crystal	symmetry	theory	result
Hg3Se2Te	Imm2	PBE	unit cell volume 393.1 Å³; number of formula units Z 2
MgAg₄Cd₂Sn intermetallic	R3̄m, No. 166	PBE	cell volume (hexagonal axes) 479.8 Å³; number of formula units Z 3; volume per atom 19.99 Å³